Calculated properties

We ran DFT-PBEsol on HfBi2 (Pnma, No. 62) and found that its density of electronic states g(E) within roughly 0.4 eV on either side of the Fermi level is 0.345 states/eV per atom. We ran LAK on Ge4Si5C3 (P3m1, No. 156) (biaxially strained by +1.6% in the (0001) plane, cell otherwise fixed) and found that its density of electronic states g(E) within roughly 0.4 eV on either side of the Fermi level is 0.066 states/eV per atom.